Computed values

r2SCAN gives tetragonal Zn3Sr5 (P4/mmm) a mean atomic volume of 35.4 A^3/atom.